DFT results

A Sr substitutional on Hf complexed with an In substitutional on Hf (Sr$_{\mathrm{Hf}}$–In$_{\mathrm{Hf}}$) in monoclinic HfO$_{2}$ was studied in PBE0, where its E$_{b}$ for In$_{\mathrm{Hf}}$′ + Sr$_{\mathrm{Hf}}$′′ → (In$_{\mathrm{Hf}}$–Sr$_{\mathrm{Hf}}$)′′′ (positive if bound) equals -0.31 eV.